Calculated properties

CaYRh4Sn2 (P-6m2) | r2SCAN meta-GGA | plasma frequency ωp: 3.92 eV | √⟨v_F²⟩: 4.32 ×10⁵ m/s | ρλ: 15.5 ×10⁻¹⁶ Ω m² | ħω_p,min: 2.08 eV | largest principal value of ωp: 4.57 eV | best-axis ρλ: 11.9 ×10⁻¹⁶ Ω m²
ScCuKS3 (P2_1/m, No. 11) | r2SCAN meta-GGA | plasma frequency ωp: 1.74 eV | √⟨v_F²⟩: 2.20 ×10⁵ m/s | ρλ: 38.6 ×10⁻¹⁶ Ω m² | ħω_p,min: 0.73 eV | largest principal value of ωp: 2.58 eV | best-axis ρλ: 18.7 ×10⁻¹⁶ Ω m²
Ba3LaAg4 (Pm) | r2SCAN meta-GGA | plasma frequency ωp: 2.35 eV | √⟨v_F²⟩: 2.87 ×10⁵ m/s | ρλ: 27.9 ×10⁻¹⁶ Ω m² | ħω_p,min: 2.11 eV | largest principal value of ωp: 2.54 eV | best-axis ρλ: 24.0 ×10⁻¹⁶ Ω m²
Ca4ScGa5 (P4/mmm) | r2SCAN meta-GGA | plasma frequency ωp: 5.06 eV | √⟨v_F²⟩: 7.32 ×10⁵ m/s | ρλ: 14.9 ×10⁻¹⁶ Ω m² | ħω_p,min: 3.95 eV | largest principal value of ωp: 5.53 eV | best-axis ρλ: 13.0 ×10⁻¹⁶ Ω m²